DFT results

* In2Bi (space group Cmcm): r2SCAN+rVV10 mean Bader basin volume (In) 26.2 Å³, mean Bader basin volume (Bi) 33.0 Å³
* a-Hf2In2O7/GaN: r²SCAN (remark: a learned potential made the glass) insulator density 7.991 g/cm³, insulator's optical permittivity 4.172